Calculations on LiFePtO4 (space group Imma) with r2SCAN+U yield a B/G ratio of 2.10, a longitudinal wave velocity of 5.34 km s⁻¹, a shear-wave speed c$_s$ of 2.88 km s⁻¹, a mean sound velocity v$_m$ of 3.22 km s⁻¹, a Debye temp. of 430 K and a minimum lattice thermal conductivity κ$_{min}$ of 1.2 W m-1 K-1.
Calculations on C$_3$CrY$_3$ (space group Cmcm, no. 63) with DFT (r2SCAN) (remark: metallic, and in good metals electrons carry most of the heat) yield a B/G ratio of 1.78, a longitudinal wave velocity of 6.48 km s⁻¹, a shear-wave speed c$_s$ of 3.67 km s⁻¹, a mean sound velocity v$_m$ of 4.08 km s⁻¹, a Debye temp. of 480 K and a minimum lattice thermal conductivity κ$_{min}$ of 1.2 W m-1 K-1.
Calculations on AgBa$_4$O$_{12}$Ta$_3$ (space group Im-3m, no. 229) with DFT (r2SCAN) yield a B/G ratio of 2.20, a longitudinal wave velocity of 5.41 km s⁻¹, a shear-wave speed c$_s$ of 2.88 km s⁻¹, a mean sound velocity v$_m$ of 3.22 km s⁻¹, a Debye temp. of 392 K and a minimum lattice thermal conductivity κ$_{min}$ of 1.0 W m-1 K-1.
With DFT (r2SCAN), we obtain for Y4CSe3 (space group Cmmm) (remark: metallic, and in good metals electrons carry most of the heat) a B/G ratio of 1.51, a longitudinal wave velocity of 5.43 km s⁻¹, a shear-wave speed c$_s$ of 3.22 km s⁻¹, a mean sound velocity v$_m$ of 3.57 km s⁻¹, a Debye temp. of 378 K and a minimum lattice thermal conductivity κ$_{min}$ of 0.84 W m-1 K-1.
Calculations on La2WN4 (space group Fddd) with DFT (r2SCAN) yield a B/G ratio of 3.24, a longitudinal wave velocity of 4.83 km s⁻¹, a shear-wave speed c$_s$ of 2.26 km s⁻¹, a mean sound velocity v$_m$ of 2.54 km s⁻¹, a Debye temp. of 294 K and a minimum lattice thermal conductivity κ$_{min}$ of 0.78 W m-1 K-1.
Calculations on CoNi$_5$ (space group C2/m, no. 12) with DFT (r2SCAN) (remark: metallic, and in good metals electrons carry most of the heat) yield a B/G ratio of 2.06, a longitudinal wave velocity of 6.27 km s⁻¹, a shear-wave speed c$_s$ of 3.41 km s⁻¹, a mean sound velocity v$_m$ of 3.80 km s⁻¹, a Debye temp. of 516 K and a minimum lattice thermal conductivity κ$_{min}$ of 1.5 W m-1 K-1.
Calculations on InMoO$_4$ (space group P-3m1, no. 164) with r2SCAN+U yield a B/G ratio of 2.29, a longitudinal wave velocity of 3.83 km s⁻¹, a shear-wave speed c$_s$ of 2.01 km s⁻¹, a mean sound velocity v$_m$ of 2.25 km s⁻¹, a Debye temp. of 255 K and a minimum lattice thermal conductivity κ$_{min}$ of 0.63 W m-1 K-1.
With DFT (r2SCAN), we obtain for Al$_4$NiPd$_3$ (space group P4/mmm, no. 123) (remark: metallic, and in good metals electrons carry most of the heat) a B/G ratio of 2.73, a longitudinal wave velocity of 5.89 km s⁻¹, a shear-wave speed c$_s$ of 2.92 km s⁻¹, a mean sound velocity v$_m$ of 3.28 km s⁻¹, a Debye temp. of 409 K and a minimum lattice thermal conductivity κ$_{min}$ of 1.1 W m-1 K-1.
Calculations on BaGeO$_6$Pt (space group P312, no. 149) with DFT (r2SCAN) yield a B/G ratio of 2.54, a longitudinal wave velocity of 4.95 km s⁻¹, a shear-wave speed c$_s$ of 2.51 km s⁻¹, a mean sound velocity v$_m$ of 2.82 km s⁻¹, a Debye temp. of 343 K and a minimum lattice thermal conductivity κ$_{min}$ of 0.93 W m-1 K-1.
With r2SCAN+rVV10, we obtain for CuSbAs2 (space group I-42d) a B/G ratio of 2.23, a longitudinal wave velocity of 4.37 km s⁻¹, a shear-wave speed c$_s$ of 2.32 km s⁻¹, a mean sound velocity v$_m$ of 2.59 km s⁻¹, a Debye temp. of 268 K and a minimum lattice thermal conductivity κ$_{min}$ of 0.60 W m-1 K-1.
With DFT (r2SCAN), we obtain for Ba2Pd2Zn (space group C2/c) (remark: metallic, and in good metals electrons carry most of the heat) a B/G ratio of 2.79, a longitudinal wave velocity of 3.03 km s⁻¹, a shear-wave speed c$_s$ of 1.49 km s⁻¹, a mean sound velocity v$_m$ of 1.67 km s⁻¹, a Debye temp. of 167 K and a minimum lattice thermal conductivity κ$_{min}$ of 0.38 W m-1 K-1.
Calculations on B$_3$InO$_6$ (space group C2, no. 5) with DFT (r2SCAN) yield a B/G ratio of 4.28, a longitudinal wave velocity of 6.03 km s⁻¹, a shear-wave speed c$_s$ of 2.54 km s⁻¹, a mean sound velocity v$_m$ of 2.88 km s⁻¹, a Debye temp. of 374 K and a minimum lattice thermal conductivity κ$_{min}$ of 1.2 W m-1 K-1.
With r2SCAN+rVV10, we obtain for C₁₅H₁₆AgN₃O₃S (space group P1̄) a B/G ratio of 3.55, a longitudinal wave velocity of 3.34 km s⁻¹, a shear-wave speed c$_s$ of 1.51 km s⁻¹, a mean sound velocity v$_m$ of 1.71 km s⁻¹, a Debye temp. of 237 K and a minimum lattice thermal conductivity κ$_{min}$ of 0.77 W m-1 K-1.
Calculations on BiAlTeO6 (space group P-31c) with DFT (r2SCAN) yield a B/G ratio of 2.00, a longitudinal wave velocity of 6.17 km s⁻¹, a shear-wave speed c$_s$ of 3.38 km s⁻¹, a mean sound velocity v$_m$ of 3.76 km s⁻¹, a Debye temp. of 484 K and a minimum lattice thermal conductivity κ$_{min}$ of 1.3 W m-1 K-1.
With DFT (r2SCAN), we obtain for Mg4Pd2Ga3 (space group C2/m) (remark: metallic, and in good metals electrons carry most of the heat) a B/G ratio of 1.93, a longitudinal wave velocity of 4.83 km s⁻¹, a shear-wave speed c$_s$ of 2.67 km s⁻¹, a mean sound velocity v$_m$ of 2.98 km s⁻¹, a Debye temp. of 340 K and a minimum lattice thermal conductivity κ$_{min}$ of 0.83 W m-1 K-1.
With r2SCAN+rVV10, we obtain for trirubidium arsenide (space group P6$_3$/mmc, no. 194) a B/G ratio of 2.23, a longitudinal wave velocity of 2.55 km s⁻¹, a shear-wave speed c$_s$ of 1.35 km s⁻¹, a mean sound velocity v$_m$ of 1.51 km s⁻¹, a Debye temp. of 129 K and a minimum lattice thermal conductivity κ$_{min}$ of 0.24 W m-1 K-1.